Q: What does r2SCAN shifted to the HSE06 gap give for InHfF5 (indium hafnium fluoride) in P21/c?
A: The refractive index at long wavelengths is 1.80, the electronic permittivity is 3.23, the refractive index at 589 nm is 1.85, the birefringence at long wavelengths is 0.062, the birefringence at 589 nm is 0.099 and the Abbe number is 19.

Task: estimate the r2SCAN shifted to the HSE06 gap result for Li2PbP2O7 in R32.
Answer: refractive index at long wavelengths 1.64, electronic permittivity 2.69, refractive index at 589 nm 1.66, birefringence at long wavelengths 0.001, birefringence at 589 nm 0.002 and Abbe number 44

Q: What does r2SCAN shifted to the HSE06 gap give for K2MgSi4O10 in P-1?
A: The refractive index at long wavelengths is 1.52, the electronic permittivity is 2.31, the refractive index at 589 nm is 1.53, the birefringence at long wavelengths is 0.008, the birefringence at 589 nm is 0.008 and the Abbe number is 77.

Q: What does r2SCAN shifted to the HSE06 gap give for EuGeSbO6 in P312?
A: The refractive index at long wavelengths is 1.87, the electronic permittivity is 3.51, the refractive index at 589 nm is 1.92, the birefringence at long wavelengths is 0.027, the birefringence at 589 nm is 0.041 and the Abbe number is 21.

Q: What does r2SCAN+rVV10 shifted to the HSE06 gap give for LiScP2S6 in P-31c?
A: The refractive index at long wavelengths is 2.39, the electronic permittivity is 5.72, the refractive index at 589 nm is 2.52, the birefringence at long wavelengths is 0.245, the birefringence at 589 nm is 0.288 and the Abbe number is 14.

Task: estimate the r2SCAN shifted to the HSE06 gap result for hafnium selenite (Hf(SeO3)2) in P21/c.
Answer: refractive index at long wavelengths 1.84, electronic permittivity 3.37, refractive index at 589 nm 1.87, birefringence at long wavelengths 0.143, birefringence at 589 nm 0.153 and Abbe number 38

Task: estimate the r2SCAN shifted to the HSE06 gap result for cadmium metagermanate perovskite.
Answer: refractive index at long wavelengths 2.05, electronic permittivity 4.18, refractive index at 589 nm 2.09, birefringence at long wavelengths 0.008, birefringence at 589 nm 0.007 and Abbe number 32

Task: estimate the r2SCAN shifted to the HSE06 gap result for Rb2KNpO4 (rubidium potassium neptunium oxide) in C2/m.
Answer: refractive index at long wavelengths 1.81, electronic permittivity 3.29, refractive index at 589 nm 1.86, birefringence at long wavelengths 0.174, birefringence at 589 nm 0.232 and Abbe number 22

Q: What does r2SCAN shifted to the HSE06 gap give for AgTaTeO6 in P-31c?
A: The refractive index at long wavelengths is 2.03, the electronic permittivity is 4.11, the refractive index at 589 nm is 2.11, the birefringence at long wavelengths is 0.132, the birefringence at 589 nm is 0.165 and the onset of direct absorption at 1 per μm is 2.51 eV.

Task: estimate the r2SCAN+rVV10 shifted to the HSE06 gap result for NaTlNpCl5 (sodium thallium neptunium chloride) in C2/c.
Answer: refractive index at long wavelengths 1.73, electronic permittivity 2.99, refractive index at 589 nm 1.76, birefringence at long wavelengths 0.047, birefringence at 589 nm 0.049 and Abbe number 34

Q: What does r2SCAN+U shifted to the HSE06 gap give for Mg3FeSi2O8 in P21/c?
A: The refractive index at long wavelengths is 1.69, the electronic permittivity is 2.85, the refractive index at 589 nm is 1.71, the birefringence at long wavelengths is 0.033, the birefringence at 589 nm is 0.035 and the Abbe number is 61.

Task: estimate the r2SCAN shifted to the HSE06 gap result for Cs2ZrTe3O12 in R-3m.
Answer: refractive index at long wavelengths 1.87, electronic permittivity 3.49, refractive index at 589 nm 1.90, birefringence at long wavelengths 0.045, birefringence at 589 nm 0.051 and Abbe number 32

Q: What does r2SCAN+rVV10 shifted to the HSE06 gap give for Pb4La2O7 in P-1?
A: The refractive index at long wavelengths is 2.26, the electronic permittivity is 5.10, the refractive index at 589 nm is 2.38, the birefringence at long wavelengths is 0.058, the birefringence at 589 nm is 0.090 and the Abbe number is 13.

Q: What does r2SCAN+U shifted to the HSE06 gap give for vanadium(III) oxyfluoride (VOF) in C2?
A: The refractive index at long wavelengths is 2.08, the electronic permittivity is 4.33, the refractive index at 589 nm is 2.33, the birefringence at long wavelengths is 0.054, the birefringence at 589 nm is 0.098 and the onset of direct absorption at 1 per μm is 2.23 eV.

Task: estimate the r2SCAN shifted to the HSE06 gap result for K3YIn2O6 (potassium yttrium indium oxide) in C2/m.
Answer: refractive index at long wavelengths 1.85, electronic permittivity 3.41, refractive index at 589 nm 1.88, birefringence at long wavelengths 0.070, birefringence at 589 nm 0.077 and Abbe number 33

Q: What does r2SCAN+rVV10 shifted to the HSE06 gap give for Au2SiS3 in Cmc21?
A: The refractive index at long wavelengths is 2.59, the electronic permittivity is 6.70, the refractive index at 589 nm is 2.80, the birefringence at long wavelengths is 0.257, the birefringence at 589 nm is 0.269 and the onset of direct absorption at 1 per μm is 2.38 eV.

Q: What does r2SCAN shifted to the HSE06 gap give for Na3ZrV2Se6 (sodium zirconium vanadium selenide) in C2/m?
A: The refractive index at long wavelengths is 2.80, the electronic permittivity is 7.84, the refractive index at 589 nm is 2.76, the birefringence at long wavelengths is 0.740, the birefringence at 589 nm is 0.528 and the onset of direct absorption at 1 per μm is 1.31 eV.

Q: What does r2SCAN+rVV10 shifted to the HSE06 gap give for C16H13BrO2S in P-1?
A: The refractive index at long wavelengths is 1.91, the electronic permittivity is 3.64, the refractive index at 589 nm is 2.01, the birefringence at long wavelengths is 0.571, the birefringence at 589 nm is 0.732 and the Abbe number is 11.

Task: estimate the r2SCAN shifted to the HSE06 gap result for CsRh3S5 (cesium rhodium sulfide) in C2/m.
Answer: refractive index at long wavelengths 3.46, electronic permittivity 12.0, refractive index at 589 nm 4.73, birefringence at long wavelengths 0.320, birefringence at 589 nm 1.121 and onset of direct absorption at 1 per μm 1.55 eV

Task: estimate the r2SCAN+rVV10 shifted to the HSE06 gap result for Ba2ZnSbAs in P21/m.
Answer: refractive index at long wavelengths 3.11, electronic permittivity 9.65, refractive index at 589 nm 3.67, birefringence at long wavelengths 0.566, birefringence at 589 nm 0.604 and onset of direct absorption at 1 per μm 1.35 eV

Task: estimate the r2SCAN+rVV10 shifted to the HSE06 gap result for Hg3SnTe2F6 in C2/m.
Answer: refractive index at long wavelengths 2.32, electronic permittivity 5.37, refractive index at 589 nm 2.50, birefringence at long wavelengths 0.270, birefringence at 589 nm 0.333 and Abbe number 9.0

Task: estimate the r2SCAN+U shifted to the HSE06 gap result for Cr(PO4)F in P-1.
Answer: refractive index at long wavelengths 2.36, electronic permittivity 5.59, refractive index at 589 nm 2.85, birefringence at long wavelengths 0.622, birefringence at 589 nm 1.221 and onset of direct absorption at 1 per μm 1.53 eV

Task: estimate the r2SCAN shifted to the HSE06 gap result for Ag3Sb3O6(PO4)2 in P21/c.
Answer: refractive index at long wavelengths 1.87, electronic permittivity 3.48, refractive index at 589 nm 1.90, birefringence at long wavelengths 0.032, birefringence at 589 nm 0.038 and onset of direct absorption at 1 per μm 3.12 eV

Task: estimate the r2SCAN+rVV10 shifted to the HSE06 gap result for Na2CrSbTe4 in P2/m.
Answer: refractive index at long wavelengths 3.76, electronic permittivity 14.1, refractive index at 589 nm 4.69, birefringence at long wavelengths 0.735, birefringence at 589 nm 1.465 and onset of direct absorption at 1 per μm 0.61 eV